monoclinic C$_8$H$_{16}$Au$_2$N$_8$Zn (C2/m, no. 12) by r²SCAN+rVV10 -> m$_e$*[001] 0.17 m_0, electron effective mass along b 2.5 m_0, electron effective mass perpendicular to the bc plane 8.3 m_0
YWN3 (P21/m), W on N's site, site 2e at 0.07 0.25 0.65 by DFT-HSE06 (remark: further charges may be stable) -> (+2/+1) charge transition level above the VBM 1.98 eV, (+2/+1) charge transition level below the CBM 0.41 eV, (+1/0) charge transition level above the VBM 2.36 eV, (+1/0) charge transition level below the CBM 0.03 eV
BaAgAu2Zn2 (P-3m1) by DFT-r2SCAN -> λ at the reflectance dip 410 nm, reflectance at the local minimum of the reflection spectrum 43 %
tetragonal LaReIrSi$_2$ (I-4m2, no. 119) by DFT-r2SCAN -> mean formation energy of a set of vacancies 2.53 eV
NbN(10-11) (P-6m2)/GeS(100) (Pnma) by r²SCAN+rVV10 (remark: this method failed a lab check: work of separation) -> W$_{sep}$ 2.28 J m⁻²
La2AgInSe5 (Pnma) by DFT-r2SCAN -> electronic band gap at the r2SCAN level without SOC 1.15 eV
rhombohedral AuAlS$_2$ (R-3m, no. 166) by rev-vdW-DF2 -> elastic-constant Debye temperature T$_D$ 273.8 K
orthorhombic CuGaRhO$_4$ (Imma, no. 74) by r²SCAN+U -> Rh 4d orbital occupancy per atom 7.3, centroid of the occupied Rh 4d PDOS (E$_{VBM}$ = 0) -2.26 eV, O 2p orbital occupancy per atom 5.0, centroid of the occupied O 2p PDOS (E$_{VBM}$ = 0) -4.18 eV
triclinic Al$_3$(PO$_4$)$_2$F$_3$·7H$_2$O (P-1, no. 2) by r²SCAN+rVV10 -> G 33.0 GPa, elastic modulus (E) 83.2 GPa, Poisson's ratio ν 0.26, ρ 2.41 g/cm3, bulk modulus (K) 54.8 GPa, universal anisotropy 0.80
monoclinic Na$_2$AcPuTe$_4$ (P2/m, no. 10) by r²SCAN+rVV10 -> Te 5s orbital occupancy per atom 1.7, centroid of the occupied Te 5s PDOS (E$_{VBM}$ = 0) -10.29 eV, Te 5p orbital occupancy per atom 4.7, centroid of the occupied Te 5p PDOS (E$_{VBM}$ = 0) -1.90 eV
tetragonal Y$_2$Pt$_2$Au (P4/mbm, no. 127) by DFT-r2SCAN -> DOS(E$_F$) (with SOC) 0.58 per eV per atom
CaFe2(SeO3)4 (P1) by r²SCAN+U -> Curie–Weiss temperature -57 K
tetragonal YIn$_2$Al (P4/mmm, no. 123) by DFT-r2SCAN -> reflectance at 450 nm 69 %, reflectance at 550 nm 73 %, reflectance at 633 nm 68 %, reflectance at 650 nm 68 %
beta-distrontium silicate (P2$_1$/c, no. 14), neutral strontium vacancy, 4e site (0.31, 0.16, 0.08), under Sr-rich conditions by DFT-r2SCAN -> ΔE$_f$ 9.15 eV
MgCeSn (I4/mmm), +3% biaxial strain in the (100) plane by PET-OMat-S (machine-learned potential) -> lowest zone-center optical phonon frequency (negative if imaginary) 56.46 cm-1
orthorhombic Sc$_2$Mg$_5$Zn (Amm2, no. 38) by DFT-r2SCAN -> N_3d(E$_F$) of Sc in states/(eV·Sc atom) 1.83, N_3d(E$_F$) of Zn in states/(eV·Zn atom) 0.011
monoclinic CuAlTeSe (Cc, no. 9), selenium vacancy by r²SCAN with HSE06 band edges -> PL band width W(300 K) for hole capture by the -1 state 0.22 eV
tetragonal TiCoRuZn (P4mm, no. 99) by DFT-r2SCAN -> average imaginary part of the interband relative permittivity (800–2500 nm) 37
monoclinic LiHAt (C2/m, no. 12) by r²SCAN+rVV10 -> formation energy relative to the convex hull 27 meV/atom, ρ 4.43 g/cm3, formation energy per atom including spin-orbit coupling -0.658 eV atom⁻¹
triclinic C$_{24}$H$_{24}$B$_2$O$_6$ (P-1, no. 2) by r²SCAN+rVV10 -> average volume of carbon atoms by Bader partitioning 9.8 Å^3, average volume of hydrogen atoms by Bader partitioning 6.4 Å^3, average volume of boron atoms by Bader partitioning 2.4 Å^3, average volume of oxygen atoms by Bader partitioning 15.8 Å^3
monoclinic K$_2$TlRhCl$_8$ (P2/m, no. 10) by r²SCAN+rVV10 shifted to the HSE06 gap -> long-wavelength refractive index 1.93, ion-clamped dielectric constant 3.71, refractive index at a wavelength of 589 nm 2.04, zero-frequency electronic birefringence Δn(0) 0.184, optical birefringence at 589 nm 0.263, direct absorption onset at α = 1 μm⁻¹ 2.55 eV
orthorhombic AuInGeS$_3$ (Cmcm, no. 63) by DFT-r2SCAN -> EFG tensor eigenvalue V$_{zz}$ for In 9.40 ×10²¹ V/m², EFG asymmetry parameter η at the In site 0.06, magnitude of C$_Q$(In) 175 MHz, maximum indium nuclear quadrupole resonance (NQR) frequency 29.2 MHz, EFG tensor eigenvalue V$_{zz}$ for Ge 10.6 ×10²¹ V/m², EFG asymmetry parameter η at the Ge site 0.45
cubic LiBa$_4$Sb$_3$O$_{12}$ (Im-3m, no. 229) by DFT-r2SCAN -> rms atomic displacement of lithium per Cartesian direction at 298 K 0.187 Å, rms atomic displacement of barium per Cartesian direction at 298 K 0.081 Å, rms atomic displacement of antimony per Cartesian direction at 298 K 0.055 Å, rms atomic displacement of oxygen per Cartesian direction at 298 K 0.090 Å
Ta3SiO6 (R-3) by r²SCANh -> low-frequency dielectric constant 11.3